Compound & Space group & Case & Theory & Result \\
\hline
anatase titanium dioxide & I4$_1$/amd & - & a model fitted to full electron-phonon transport (PBEsol, on bands fitted to HSE06's) & maximum p-type power factor (direction-averaged, from a model fitted to full matrix elements) 15 μW/(cm K²); maximum n-type power factor (direction-averaged, from a model fitted to full matrix elements) 16 μW/(cm K²) \\
BeTe & F-43m & carriers: holes & a model fitted to full electron-phonon transport (PBEsol, on bands fitted to HSE06's, with spin-orbit coupling) & maximum p-type power factor (direction-averaged, from a model fitted to full matrix elements) 36 μW/(cm K²) \\
monoclinic Ag$_2$CdS$_3$SiTe & Cm & - & a model fitted to full electron-phonon transport (PBEsol, on bands fitted to HSE06's, with spin-orbit coupling) & maximum p-type power factor (direction-averaged, from a model fitted to full matrix elements) 8.2 μW/(cm K²); maximum n-type power factor (direction-averaged, from a model fitted to full matrix elements) 5.6 μW/(cm K²) \\
monoclinic Cd$_3$SSe$_2$ & Cc & - & a model fitted to full electron-phonon transport (PBEsol, on bands fitted to HSE06's, with spin-orbit coupling) & maximum p-type power factor (direction-averaged, from a model fitted to full matrix elements) 9.8 μW/(cm K²) \\
BaCaBr4 & P2/c & - & a model fitted to full electron-phonon transport (PBEsol, on bands fitted to HSE06's, with spin-orbit coupling) & maximum p-type power factor (direction-averaged, from a model fitted to full matrix elements) 0.8 μW/(cm K²) \\